Calculated properties

crystal	symmetry	functional	unit cell volume [Å³]	number of atoms in the cell
ordered WS0.5Se1.5	Pmm2	r2SCAN+rVV10	241.5	12